DFT results

formula	symmetry	case	theory	remark	result
rhombohedral Pt4Hf3	R-3	-	DFT-r2SCAN	-	formation energy -1.17 eV per atom
orthorhombic MgBa4Si2N6	Fddd	magnesium vacancy	r2SCAN with HSE06 band edges	-	unpaired electrons (charge +3) 1; unpaired electrons (charge 0) 2; unpaired electrons (charge -1) 1; unpaired electrons (charge -2) 0.00
monoclinic CdGeAsP	Cc	nickel-for-germanium substitution, in the growth that favours it most	r2SCAN with HSE06 band edges	-	formation energy with Fermi level in mid gap 1.93 eV
monoclinic Y6CTe3S2	C2/m	-	DFT-r2SCAN	-	elastic constant (C44) 60.0 GPa; elastic constant (C55) 60.9 GPa; elastic constant (C66) 53.5 GPa; elastic constant (C15) -18.5 GPa; elastic constant (C25) 18.3 GPa; elastic constant (C35) 1.3 GPa
orthorhombic YAsTe	Pnma	-	r2SCAN with spin–orbit coupling	The undoped crystal's own electrons and holes change the coefficient by 10 μV/K or more up to 10²¹ per cm³ at 300 K, up to 10²¹ at 600 K and up to 10²¹ at 900 K, and the second set's often at heavier doping and lower temperature too. Those values, of which some even have their sign reversed, hang on the overlap, and on giving electrons and holes the same relaxation time. r2SCAN can close a real gap. HSE06 gives these bands no gap	undoped carriers of each sign (300 K) 3.7e+20 per cm³; undoped carriers of each sign (600 K) 4.3e+20 per cm³; undoped carriers of each sign (900 K) 5.2e+20 per cm³
tetragonal AuNaC2 (110) surface	P4/mmm	5.3 Å film	TASK	-	surface ionization energy 5.55 eV
Ir2Si3	P63/mmc	-	DFT-r2SCAN	-	permittivity at 633 nm (ε1) -0.38; permittivity at 633 nm (ε2) 12
monoclinic KMo2O13P3	C2/c	-	r2SCAN+U	-	elastic constant (C44) 23.1 GPa; elastic constant (C55) 37.7 GPa; elastic constant (C66) 31.6 GPa; elastic constant (C15) -0.7 GPa; elastic constant (C25) -3.3 GPa; elastic constant (C35) 9.6 GPa
orthorhombic ThCaBr6	Pmma	-	r2SCAN+rVV10	-	energy above hull 42 meV/atom; cohesive energy 4.24 eV/atom; density 5.38 g/cm³; formation energy with spin-orbit coupling -2.051 eV/atom
cubic ZrCa6O8	Fm-3m	-	DFT-HSE06	-	theoretical least direct gap 5.76 eV; theoretical band gap with spin-orbit coupling 5.74 eV
triclinic Al2MgCa2Si3O12	P1	-	DFT-r2SCAN	-	elastic constant (C45) -0.8 GPa; elastic constant (C46) 1.0 GPa; elastic constant (C56) -7.6 GPa
monoclinic Sn2Te5	C2/m	electrons in the conduction band	r2SCAN with spin–orbit coupling	The undoped crystal's own electrons and holes change the coefficient by 10 μV/K or more up to 10¹⁸ per cm³ at 300 K, up to 10¹⁹ at 600 K and up to 10²⁰ at 900 K, and the second set's often at heavier doping and lower temperature too. Those values, of which some even have their sign reversed, hang on the gap, and on giving electrons and holes the same relaxation time. r2SCAN usually makes a gap too narrow. HSE06 gives these bands a gap of 0.32 eV	highest power factor over relaxation time (with a coefficient of at least 100 microvolt per K, 300 K) 2.1 ×10¹⁰ W/(m K² s)
YMg5Ni2	Immm	-	DFT-r2SCAN	-	field gradient Vzz (Y) 8.96 ×10²¹ V/m²; field gradient's asymmetry (Y) 0.06; field gradient Vzz (Ni) -0.99 ×10²¹ V/m²; field gradient's asymmetry (Ni) 0.86; quadrupole coupling size (Ni) 3.86 MHz; highest NQR line (Ni) 2.16 MHz
monoclinic RuZnO4	P2/c	-	r2SCAN shifted to the HSE06 gap	-	refractive index at long wavelengths 3.70; electronic permittivity 13.7; refractive index at 589 nm 3.73; birefringence at long wavelengths 0.463; birefringence at 589 nm 2.180; onset of direct absorption at 1 per μm 1.28 eV
Cs2Li2CaI6	C2/m	-	r2SCAN+rVV10	-	field gradient Vzz (Cs) -1.28 ×10²¹ V/m²; field gradient's asymmetry (Cs) 0.39; quadrupole coupling size (Cs) 0.106 MHz; highest NQR line (Cs) 0.022 MHz; field gradient Vzz (Li) 0.21 ×10²¹ V/m²; field gradient's asymmetry (Li) 0.01
TiW4	C2/m	(201) surface	DFT-r2SCAN	-	work function 3.98 eV
Ba2Ca(BO3)2	R-3m	-	r2SCAN shifted to the HSE06 gap	-	onset of direct absorption at 1 per μm 6.74 eV; theoretical onset above band gap 0.73 eV; onset of direct absorption at 10 per μm 7.15 eV; direct absorption at 589 nm 0.00 per μm; efficiency of an ideal solar cell 0.5 μm thick by direct absorption 0.0 %
orthorhombic InRb3Sb2	Ibam	hydrogen at an interstitial site	the study of a defect in HSE06 (with r2SCAN+rVV10's lattice and size correction)	-	formation energy of interstitial H⁺ at the valence-band top, from H2 gas, by HSE06 0.54 eV
orthorhombic InBPAs	Pmm2	-	DFT-PBEsol	-	lowest optical phonon at the zone centre (negative if imaginary) 73.52 cm⁻¹
monoclinic BaTa2O6 (barium metatantalate)	C2/m	at 600 K	DFT-r2SCAN	-	median speed (heat carriers along the best direction) 2.1 km/s; median lifetime (heat carriers along the best direction) 1.8 ps
orthorhombic Sb2O3 (antimony sesquioxide)	Pccn	copper at an interstitial site	r2SCAN with HSE06 band edges	-	transition level above valence band (+3/+2) 0.00 eV; transition level below conduction band (+3/+2) 3.19 eV; transition level above valence band (+2/+1) 0.74 eV; transition level below conduction band (+2/+1) 2.45 eV; transition level above valence band (+1/-1) 2.55 eV; transition level below conduction band (+1/-1) 0.64 eV
hexagonal AlNb4GeC2	P-6m2	-	PET-OMat-S (machine-learned potential)	without LO-TO splitting	highest zone-center phonon frequency 623 cm⁻¹
tetragonal GaPd6Hf	P4/mmm	-	DFT-r2SCAN	-	field gradient Vzz (Hf) -0.35 ×10²¹ V/m²; field gradient's asymmetry (Hf) 0.00; quadrupole coupling size (Hf) 28.3 MHz; highest NQR line (Hf) 6.07 MHz; field gradient Vzz (Ga) 0.17 ×10²¹ V/m²; field gradient's asymmetry (Ga) 0.00
monoclinic HgAg2GeTeS3	Cm	electrons in the conduction band	HSE06 with spin–orbit coupling	-	Seebeck coefficient at 300 K (doping 1e+18 per cm³) -252 μV/K; Seebeck coefficient at 300 K (doping 1e+19 per cm³) -93 μV/K; Seebeck coefficient at 300 K (doping 1e+20 per cm³) -27 μV/K